Pb3Mn2V3O12F in P63/m
functional: r2SCAN meta-GGA
unit-cell volume (42 atoms): 585.1 Å³
volume per atom: 13.93 Å³

CuHgSbTeSe2 in Cmc2_1
functional: r2SCAN+rVV10
unit-cell volume: 651.4 Å³
number of formula units Z: 4

FrCaI3 in P6_3/mmc
functional: r2SCAN+rVV10
unit-cell volume: 452.9 Å³
number of formula units Z: 2

Hf3ZrTa4N4 in I4mm
functional: PET-OMat-S (machine-learned potential)
unit-cell volume: 342.8 Å³
number of atoms in the cell: 24

TiVMo2N4 in P3m1
functional: optPBE-vdW
unit-cell volume (8 atoms): 78.12 Å³

Co3Si in Pm-3m
functional: r2SCAN meta-GGA
unit-cell volume: 43.51 Å³
number of atoms in the cell: 4

HfGeZr2O8 in I-42m
functional: DFT (PBEsol)
unit-cell volume (24 atoms): 259.1 Å³

Hf4Zr3N8 in C2/m
functional: DFT-LDA
unit-cell volume: 357.0 Å³
number of atoms in the cell: 30